With PBE, we obtain for MnFePtNi9 (space group P4mm) a volume of the conventional unit cell of 139.1 Å³ and a number of atoms in the cell of 12.

With r2SCAN, we obtain for Cd5Hg2SeTe6 (space group Imm2, No. 44) a unit-cell volume (28 atoms) of 961.3 Å³.